Simulation summary

ZrPd7Ga2 in #139 by r2SCAN => partial DOS of Zr 4d states at E_F per eV and Zr atom 0.48, partial DOS of Pd 4d states at E_F per eV and Pd atom 0.17, partial DOS of Ga 4s states at E_F per eV and Ga atom 0.17, partial DOS of Ga 4p states at E_F per eV and Ga atom 0.28